## UO2At (No. 63)
r2SCAN+rVV10 shifted to the HSE06 gap results
computed optical absorption onset relative to Eg: 0.54 eV
energy at which direct absorption first reaches 10 per micrometre: 1.95 eV
direct-transition absorption coefficient α(589 nm): 17 per μm
ideal solar conversion efficiency of a 0.5 micron thick PV cell without phonon-assisted absorption: 20.0 %

## K2PbHfTe4 (No. 10)
r2SCAN+rVV10 shifted to the HSE06 gap results
computed optical absorption onset relative to Eg: 0.40 eV
energy at which direct absorption first reaches 10 per micrometre: 2.08 eV
direct-transition absorption coefficient α(589 nm): 12 per μm
ideal solar conversion efficiency of a 0.5 micron thick PV cell without phonon-assisted absorption: 19.9 %

## BiAsTeSe2 (No. 160)
r2SCAN+rVV10 shifted to the HSE06 gap results
computed optical absorption onset relative to Eg: 0.37 eV
energy at which direct absorption first reaches 10 per micrometre: 1.46 eV
direct-transition absorption coefficient α(589 nm): 67 per μm
ideal solar conversion efficiency of a 0.5 micron thick PV cell without phonon-assisted absorption: 18.5 %

## zinc selenide (No. 160)
r2SCAN shifted to the HSE06 gap results
computed optical absorption onset relative to Eg: 0.04 eV
energy at which direct absorption first reaches 10 per micrometre: 3.82 eV
direct-transition absorption coefficient α(589 nm): 0.00 per μm
ideal solar conversion efficiency of a 0.5 micron thick PV cell without phonon-assisted absorption: 12.6 %

## Ac2CuCoO6 (No. 12)
r2SCAN+U shifted to the HSE06 gap results
computed optical absorption onset relative to Eg: 0.84 eV
energy at which direct absorption first reaches 10 per micrometre: 2.09 eV

## Ba2ZnSbN (P21/m)
r2SCAN+rVV10 shifted to the HSE06 gap results
computed optical absorption onset relative to Eg: 0.53 eV
energy at which direct absorption first reaches 10 per micrometre: 2.00 eV
direct-transition absorption coefficient α(589 nm): 18 per μm
ideal solar conversion efficiency of a 0.5 micron thick PV cell without phonon-assisted absorption: 18.9 %

## Rb4KNaBi2 (No. 187)
r2SCAN+rVV10 shifted to the HSE06 gap results
computed optical absorption onset relative to Eg: 0.31 eV
energy at which direct absorption first reaches 10 per micrometre: 1.69 eV
direct-transition absorption coefficient α(589 nm): 35 per μm
ideal solar conversion efficiency of a 0.5 micron thick PV cell without phonon-assisted absorption: 4.7 %

## SrLa2IrO6 (P21/c)
r2SCAN shifted to the HSE06 gap results
computed optical absorption onset relative to Eg: 0.02 eV
energy at which direct absorption first reaches 10 per micrometre: 1.75 eV
direct-transition absorption coefficient α(589 nm): 4.8 per μm
ideal solar conversion efficiency of a 0.5 micron thick PV cell without phonon-assisted absorption: 20.4 %

## Ga2AlAsTe3 (No. 8)
r2SCAN+rVV10 shifted to the HSE06 gap results
computed optical absorption onset relative to Eg: 0.65 eV
energy at which direct absorption first reaches 10 per micrometre: 2.44 eV
direct-transition absorption coefficient α(589 nm): 4.3 per μm
ideal solar conversion efficiency of a 0.5 micron thick PV cell without phonon-assisted absorption: 18.8 %

## BaAu2O2 (No. 141)
r2SCAN shifted to the HSE06 gap+SOC results
computed optical absorption onset relative to Eg: 0.17 eV
energy at which direct absorption first reaches 10 per micrometre: 3.07 eV
direct-transition absorption coefficient α(589 nm): 0.00 per μm
ideal solar conversion efficiency of a 0.5 micron thick PV cell without phonon-assisted absorption: 14.6 %

## La4Co3CrO12 (No. 2)
r2SCAN+U shifted to the HSE06 gap results
computed optical absorption onset relative to Eg: 0.56 eV
energy at which direct absorption first reaches 10 per micrometre: 3.49 eV
direct-transition absorption coefficient α(589 nm): 0.00 per μm
ideal solar conversion efficiency of a 0.5 micron thick PV cell without phonon-assisted absorption: 6.5 %

## Na2Pb3PaSe6 (No. 12)
r2SCAN+rVV10 shifted to the HSE06 gap results
computed optical absorption onset relative to Eg: 1.19 eV
energy at which direct absorption first reaches 10 per micrometre: 4.06 eV
direct-transition absorption coefficient α(589 nm): 0.00 per μm
ideal solar conversion efficiency of a 0.5 micron thick PV cell without phonon-assisted absorption: 6.2 %

## NaGd2WO6 (No. 12)
r2SCAN+U shifted to the HSE06 gap results
computed optical absorption onset relative to Eg: 0.51 eV
energy at which direct absorption first reaches 10 per micrometre: 4.40 eV
direct-transition absorption coefficient α(589 nm): 0.83 per μm
ideal solar conversion efficiency of a 0.5 micron thick PV cell without phonon-assisted absorption: 12.0 %

## Li4SnRuO6 (No. 5)
r2SCAN shifted to the HSE06 gap results
computed optical absorption onset relative to Eg: 0.04 eV
energy at which direct absorption first reaches 10 per micrometre: 2.13 eV
ideal solar conversion efficiency of a 0.5 micron thick PV cell without phonon-assisted absorption: 13.7 %

## Rb3Ho3PaS8 (R-3m)
r2SCAN+rVV10 shifted to the HSE06 gap results
remark: 4f levels left out
computed optical absorption onset relative to Eg: 0.22 eV
energy at which direct absorption first reaches 10 per micrometre: 4.66 eV
direct-transition absorption coefficient α(589 nm): 1.4 per μm
ideal solar conversion efficiency of a 0.5 micron thick PV cell without phonon-assisted absorption: 14.4 %

## CuGaSeS (No. 24)
r2SCAN shifted to the HSE06 gap results
computed optical absorption onset relative to Eg: 0.09 eV
energy at which direct absorption first reaches 10 per micrometre: 2.90 eV
direct-transition absorption coefficient α(589 nm): 3.7 per μm
ideal solar conversion efficiency of a 0.5 micron thick PV cell without phonon-assisted absorption: 25.1 %

## BiGa2AlSe6 (No. 15)
r2SCAN shifted to the HSE06 gap+SOC results
computed optical absorption onset relative to Eg: 0.09 eV
energy at which direct absorption first reaches 10 per micrometre: 2.27 eV
direct-transition absorption coefficient α(589 nm): 4.1 per μm
ideal solar conversion efficiency of a 0.5 micron thick PV cell without phonon-assisted absorption: 20.9 %

## AgIn2Te3At (Cm)
r2SCAN+rVV10 shifted to the HSE06 gap results
computed optical absorption onset relative to Eg: 0.26 eV
energy at which direct absorption first reaches 10 per micrometre: 2.28 eV
direct-transition absorption coefficient α(589 nm): 6.2 per μm
ideal solar conversion efficiency of a 0.5 micron thick PV cell without phonon-assisted absorption: 26.2 %

## NaNpTe2O8 (No. 2)
r2SCAN shifted to the HSE06 gap results
computed optical absorption onset relative to Eg: 0.19 eV
energy at which direct absorption first reaches 10 per micrometre: 2.84 eV
direct-transition absorption coefficient α(589 nm): 0.00 per μm
ideal solar conversion efficiency of a 0.5 micron thick PV cell without phonon-assisted absorption: 11.8 %

## C6H4Cl2N2O2 (P21/c)
r2SCAN+rVV10 shifted to the HSE06 gap results
computed optical absorption onset relative to Eg: 0.09 eV
energy at which direct absorption first reaches 10 per micrometre: 2.69 eV
direct-transition absorption coefficient α(589 nm): 0.00 per μm
ideal solar conversion efficiency of a 0.5 micron thick PV cell without phonon-assisted absorption: 9.0 %